{"formula": "monoclinic C1 Fe6 N1 Zn2", "sg": "C2/m", "xc": "DFT (r2SCAN)", "EFG Vzz (Zn) [×10²¹ V/m²]": 0.74, "EFG asymmetry (Zn)": 0.04, "Zn quadrupolar coupling constant CQ (absolute value) [MHz]": 2.19, "highest nuclear quadrupole resonance frequency of zinc [MHz]": 0.657, "EFG Vzz (C) [×10²¹ V/m²]": -0.14, "EFG asymmetry (C)": 0.63}
{"formula": "CuAu-ordered Ga2AsP", "sg": "P-4m2", "xc": "DFT (r2SCAN)", "EFG Vzz (Ga) [×10²¹ V/m²]": -0.41, "EFG asymmetry (Ga)": 0.84, "Ga quadrupolar coupling constant CQ (absolute value) [MHz]": 1.70, "highest nuclear quadrupole resonance frequency of gallium [MHz]": 0.943, "EFG Vzz (As) [×10²¹ V/m²]": 1.25, "EFG asymmetry (As)": 0.00}
{"formula": "tetragonal C1 Fe2 Ni1 Sc1", "sg": "P4/mmm", "xc": "DFT (r2SCAN)", "EFG Vzz (Sc) [×10²¹ V/m²]": -1.77, "EFG asymmetry (Sc)": 0.00, "Sc quadrupolar coupling constant CQ (absolute value) [MHz]": 9.40, "highest nuclear quadrupole resonance frequency of scandium [MHz]": 2.01, "EFG Vzz (Fe) [×10²¹ V/m²]": -4.79, "EFG asymmetry (Fe)": 0.34}
{"formula": "tetragonal Cu1 Nd1 Sb2", "sg": "P4/nmm", "xc": "DFT (r2SCAN)", "EFG Vzz (Cu) [×10²¹ V/m²]": -0.04, "EFG asymmetry (Cu)": 0.00, "Cu quadrupolar coupling constant CQ (absolute value) [MHz]": 0.223, "highest nuclear quadrupole resonance frequency of copper [MHz]": 0.111}
{"formula": "3R beta-CuSCN", "sg": "R3m", "xc": "DFT (r2SCAN)", "EFG Vzz (Cu) [×10²¹ V/m²]": -2.92, "EFG asymmetry (Cu)": 0.00, "Cu quadrupolar coupling constant CQ (absolute value) [MHz]": 15.6, "highest nuclear quadrupole resonance frequency of copper [MHz]": 7.78, "EFG Vzz (C) [×10²¹ V/m²]": -2.53, "EFG asymmetry (C)": 0.00}
{"formula": "BaLaZnRuO6", "sg": "I-4", "xc": "DFT (r2SCAN)", "EFG Vzz (Ba) [×10²¹ V/m²]": -6.70, "EFG asymmetry (Ba)": 0.04, "Ba quadrupolar coupling constant CQ (absolute value) [MHz]": 38.2, "highest nuclear quadrupole resonance frequency of barium [MHz]": 19.1, "EFG Vzz (La) [×10²¹ V/m²]": -13.6, "EFG asymmetry (La)": 0.01}
{"formula": "TiPd8Sb2", "sg": "Immm", "xc": "DFT (r2SCAN)", "EFG Vzz (Ti) [×10²¹ V/m²]": -0.04, "EFG Vzz (Sb) [×10²¹ V/m²]": -2.36, "EFG asymmetry (Sb)": 0.26, "Sb quadrupolar coupling constant CQ (absolute value) [MHz]": 31.0, "highest nuclear quadrupole resonance frequency of antimony [MHz]": 9.17}
{"formula": "tetragonal Hf1 Ir2 La1 Ta1", "sg": "I-4m2", "xc": "DFT (r2SCAN)", "EFG Vzz (La) [×10²¹ V/m²]": 7.04, "EFG asymmetry (La)": 0.00, "La quadrupolar coupling constant CQ (absolute value) [MHz]": 35.0, "highest nuclear quadrupole resonance frequency of lanthanum [MHz]": 7.51, "EFG asymmetry (Hf)": 0.00}
{"formula": "tetragonal Ga2 Ni3 V1", "sg": "P4/mmm", "xc": "DFT (r2SCAN)", "EFG Vzz (V) [×10²¹ V/m²]": 1.39, "EFG asymmetry (V)": 0.00, "V quadrupolar coupling constant CQ (absolute value) [MHz]": 1.74, "highest nuclear quadrupole resonance frequency of vanadium [MHz]": 0.374, "EFG Vzz (Ga) [×10²¹ V/m²]": -1.35, "EFG asymmetry (Ga)": 0.00}
{"formula": "monoclinic Ca2 In2 Mg3", "sg": "C2/m", "xc": "DFT (r2SCAN)", "EFG Vzz (Ca) [×10²¹ V/m²]": -0.80, "EFG asymmetry (Ca)": 0.16, "Ca quadrupolar coupling constant CQ (absolute value) [MHz]": 0.792, "highest nuclear quadrupole resonance frequency of calcium [MHz]": 0.169, "EFG Vzz (In) [×10²¹ V/m²]": 10.8, "EFG asymmetry (In)": 0.26}
{"formula": "rhombohedral Br6 Cr1 K1 Tl2", "sg": "R-3", "xc": "r2SCAN+U+rVV10", "EFG Vzz (K) [×10²¹ V/m²]": 1.29, "EFG asymmetry (K)": 0.00, "K quadrupolar coupling constant CQ (absolute value) [MHz]": 1.88, "highest nuclear quadrupole resonance frequency of potassium [MHz]": 0.939, "EFG Vzz (Tl) [×10²¹ V/m²]": 2.16, "EFG asymmetry (Tl)": 0.00}
{"formula": "monoclinic Al1 In1 Sr1", "sg": "C2/m", "xc": "DFT (r2SCAN)", "EFG Vzz (Sr) [×10²¹ V/m²]": 2.25, "EFG asymmetry (Sr)": 0.09, "Sr quadrupolar coupling constant CQ (absolute value) [MHz]": 16.6, "highest nuclear quadrupole resonance frequency of strontium [MHz]": 2.76, "EFG Vzz (In) [×10²¹ V/m²]": 3.50, "EFG asymmetry (In)": 0.23}
{"formula": "tetragonal Ag1 Au1 Cl6 Fr2", "sg": "I4/mmm", "xc": "r2SCAN+rVV10", "EFG Vzz (Fr) [×10²¹ V/m²]": 4.35, "EFG asymmetry (Fr)": 0.00, "EFG Vzz (Ag) [×10²¹ V/m²]": -14.6, "EFG asymmetry (Ag)": 0.00}
{"formula": "triclinic Cd1 P15", "sg": "P-1", "xc": "r2SCAN+rVV10", "EFG Vzz (Cd) [×10²¹ V/m²]": -14.7, "EFG asymmetry (Cd)": 0.65}
{"formula": "monoclinic Ge7 N10 Sr1", "sg": "Pc", "xc": "DFT (r2SCAN)", "EFG Vzz (Sr) [×10²¹ V/m²]": -6.35, "EFG asymmetry (Sr)": 0.50, "Sr quadrupolar coupling constant CQ (absolute value) [MHz]": 46.8, "highest nuclear quadrupole resonance frequency of strontium [MHz]": 7.64}
{"formula": "orthorhombic Ag1 Sr3", "sg": "Cmcm", "xc": "DFT (r2SCAN)", "EFG Vzz (Ag) [×10²¹ V/m²]": -4.47, "EFG asymmetry (Ag)": 0.92}